rhombohedral Zr₂MnZn₃ (space group R3̄m, #166) was studied in WC, where its net moment per formula unit equals 0.00 μB.

V3ZrS8 (space group R-3m) was studied in r²SCAN+D3(BJ) (remark: another spin order may be lower), where its net moment per formula unit equals 3.07 μB.

Within r²SCAN+rVV10, orthorhombic Cu₃AlS₄ (space group Pmn2₁, #31) is found to have a net moment per formula unit of 0.00 μB.

hexagonal TaCr₂C₂As (space group P6₃/mmc, #194) was studied in r²SCAN, where its net moment per formula unit equals 4.17 μB.

zircon-type EuVO₄ was studied in optB86b-vdW, where its net moment per formula unit equals 6.0 μB.

Within r²SCAN+rVV10, trigonal Dy₂Ge₆Se₉ (space group P3̄1m, #162) (remark: 4f moments left out) is found to have a net moment per formula unit of 0.00 μB.

orthorhombic ScHf₁₅N₈ (space group Imm2, #44) was studied in r²SCAN, where its net moment per formula unit equals 0.00 μB.

monoclinic CeMoO₄Cl (space group Pc, #7) was studied in PBE0 (remark: in its own antiferromagnetic order), where its net moment per formula unit equals 0.00 μB.

Within r²SCAN+U, monoclinic Mn₂HF₃ (space group P2₁, #4) is found to have a net moment per formula unit of 0.00 μB.

Within r²SCAN, NaCoHfS3 (space group P21/m) is found to have a net moment per formula unit of 2.00 μB.

WRh2Co (space group Ama2) was studied in GGA-PBEsol (remark: another spin order may be lower), where its net moment per formula unit equals 0.59 μB.

triclinic K₃Mn₅Al₂TiO₁₆ (space group P1, #1) was studied in r²SCAN+rVV10 (remark: the magnetic order is undecided), where its net moment per formula unit equals 8.00 μB.

Within HSE, rhombohedral SbCr₂AlO₆ (space group R3, #146) (remark: another spin order may be lower) is found to have a net moment per formula unit of 6.0 μB.

Within r²SCAN+U, GaTiO3 (space group Pbam) is found to have a net moment per formula unit of 0.00 μB.

Within HSE, tetragonal NaHgO (space group P4/nmm, #129) is found to have a net moment per formula unit of 0.00 μB.

monoclinic EuYTiO₅ (space group P2₁/m, #11) was studied in r²SCAN (remark: the magnetic order is undecided), where its net moment per formula unit equals 6.0 μB.

Within r²SCAN+U, YNi2F7 (space group I4122) is found to have a net moment per formula unit of 0.00 μB.

Within GGA-PBEsol, tetragonal LuTiSi (space group I4/mmm, #139) is found to have a net moment per formula unit of 0.00 μB.

La3Ir4Ge16 (space group I4/mmm) was studied in r²SCAN, where its net moment per formula unit equals 0.00 μB.

Within r²SCAN, tetragonal La₂ZnO₄ (space group I4/mmm, #139) is found to have a net moment per formula unit of 0.00 μB.

Within r²SCAN+rVV10, tetragonal Rb₂BeHfO₄ (space group I4̄, #82) is found to have a net moment per formula unit of 0.00 μB.

Within r²SCAN, tetragonal KAu₂As₄ (space group I4/mmm, #139) is found to have a net moment per formula unit of 0.00 μB.

rhombohedral Ca₂NCl (space group R3̄m, #166) was studied in r²SCAN, where its net moment per formula unit equals 0.00 μB.

cubic PtTl₂ (space group Fm3̄m, #225) was studied in r²SCAN, where its net moment per formula unit equals 0.00 μB.